Compound, Symmetry, System, Functional, Remark, Result, measured
Na2TaNbO6, Imm2, -, DFT-r2SCAN, -, calculated band gap 2.7 eV, -
LuPrSe₃, #63, -, r²SCAN0, 4f levels left out, calculated lowest direct bandgap 2.51 eV, -
Pb₅Zr₄TiO₁₅ (PZT 80/20), #8, electron trapped by its own lattice distortion, DFT-r2SCAN, -, trapping energy 0.76 eV; trap level below the conduction band edge 1.81 eV; strain energy of the distorted lattice 1.05 eV; hopping activation energy Ea 0.18 eV, -
orthorhombic perovskite TmLaO₃, -, interstitial H, r²SCAN with HSE06 band edges, further charges may be stable; 4f levels left out, (+/-) transition level above the valence band 3.72 eV; (+/-) transition level below the conduction band 2.73 eV, -
Ga₂Rh₄NiCo, #123, -, DFT-r2SCAN, -, Im ε_inter at ħω = 3 eV 17; Im ε_inter at ħω = 5 eV 6.1, -
SbICl₈, #76, -, r²SCAN+rVV10, -, convex hull distance ΔE_hull 0.0 meV/atom; cohesive energy per atom 2.17 eV per atom; theoretical density 3.09 g/cc; formation energy per atom including spin-orbit coupling -0.692 eV per atom, "SbICl8 (tetragonal): density 3 g/cm³ (single crystal, X-ray density, single-crystal X-ray diffraction)"
amorphous In57Ga24Sn19 oxide, -, -, r²SCAN+rVV10, a learned potential made the glass, "constant-volume specific heat (harmonic approximation, 100 K) 0.169 J g⁻¹ K⁻¹; constant-volume specific heat (harmonic approximation, 150 K) 0.247 J g⁻¹ K⁻¹; constant-volume specific heat (harmonic approximation, 200 K) 0.308 J g⁻¹ K⁻¹; constant-volume specific heat (harmonic approximation, 250 K) 0.353 J g⁻¹ K⁻¹; constant-volume specific heat (harmonic approximation, 300 K) 0.385 J g⁻¹ K⁻¹; constant-volume specific heat (harmonic approximation, 400 K) 0.426 J g⁻¹ K⁻¹", -
W₂S₃Te, #12, -, r²SCAN+D3(BJ), -, effective mass of electrons 0.56 m0, -
PtSr₂O₃, #71, -, r²SCAN shifted to the HSE06 gap, -, calculated offset of the absorption onset above the band gap 1.15 eV; direct absorption onset at α = 10 μm⁻¹ 3.94 eV; α_direct at λ = 589 nm 0.00 per μm; ideal PCE at 0.5 μm absorber thickness (direct transitions only) 2.0 %, -
Ni₂ThCeGe₂, #164, -, DFT-r2SCAN, -, total magnetic moment per atom 0.0 μ_B/atom, -
ZnMgS₂, #26, Mg-site Al, DD-RSH-CAM, further charges may be stable, (+/-) transition level above the valence band 4.62 eV; (+/-) transition level below the conduction band 0.18 eV, -
AlIn₄Sb₅, #119, -, vdW-DF2, -, min. optical phonon freq. at Γ (imag. as negative) 29.48 cm-1, -